Formula & Symmetry & System & Method & Remark & Result \\
\hline
Cs2TlAsBr6 & No. 225 & - & r2SCAN+rVV10 & - & highest NQR line (Br) 120 MHz \\
CaYBiSe4 & No. 10 & - & r2SCAN and r2SCAN+rVV10 & - & highest polar longitudinal frequency 245 cm-1 \\
PbHfS3 & No. 62 & valence-band holes & r2SCAN+SOC & - & Seebeck coefficient at 300 K (doping 1e+18 per cm³) 556 μV/K; Seebeck coefficient at 300 K (doping 1e+19 per cm³) 360 μV/K; Seebeck coefficient at 300 K (doping 1e+20 per cm³) 181 μV/K; Seebeck coefficient at 300 K (doping 1e+21 per cm³) 43 μV/K \\
U2RhC2 & I4/mmm & - & r²SCAN & - & site moments (U) 1.18 μB; site moments (Rh) -0.24 μB; site moments (C) -0.13 μB \\
Pd3Si2 & No. 166 & (0001)-plane biaxial strain: -1.2% & LDA & - & theoretical band gap 0.00 eV \\
Ag2SiF6 & C2/m & - & r²SCAN & - & elastic constant (C44) 5.3 GPa; elastic constant (C55) 4.3 GPa; elastic constant (C66) 3.5 GPa; elastic constant (C15) -2.6 GPa; elastic constant (C25) -5.4 GPa; elastic constant (C35) -1.1 GPa \\
distrontium rhodate & No. 142 & dilute Si impurity & r²SCAN & it replaces Rh & heat of solution at saturation 1.92 eV; change of volume -11.6 Å³ per solute atom \\
KPu2SnCl8 & No. 10 & - & r2SCAN+U & - & electrons per atom (filled shells, K 3p) 5.9; band centre from the Fermi level (filled shells, K 3p) -14.81 eV; electrons per atom (filled shells, Pu 6d) 1.1; band centre from the Fermi level (filled shells, Pu 6d) -5.55 eV; electrons per atom (filled shells, Pu 5f) 5.6; band centre from the Fermi level (filled shells, Pu 5f) -1.45 eV \\
AuNi3 & No. 221 & - & HSE06 & - & lowest optical phonon at the zone centre (negative if imaginary) 142.9 cm⁻¹ \\
CuAl2Cl8 & P21/c & - & r2SCAN+U+rVV10 & - & quadrupole coupling size (Al) 8.61 MHz; highest NQR line (Al) 2.32 MHz \\
NbSiO4 & No. 4 & - & r²SCAN & - & density 3.98 g/cm³; energy above competing phases 48 meV/atom; cohesive energy 6.60 eV/atom \\
ordered Rb0.5Li0.5BBr4 & No. 148 & - & r2SCAN+rVV10 & - & mean electron effective mass 1.40 m_e \\